{"compound": "Fe3MoO6 (iron molybdenum oxide)", "space_group": "R-3, rhombohedral", "system": "start: HSE06", "method": "spin-polarised G0W0 from HSE06 (with r²SCAN+U's spin-orbit coupling added)", "QP band gap Eg (G0W0/HSE06, with SOC) [eV]": 1.08, "conduction band edge spin splitting (HSE06+G0W0 with SOC) [eV]": 1.84, "energy of the lowest unoccupied d state above the CBM (G0W0 on HSE06, with SOC) [eV]": 0.00}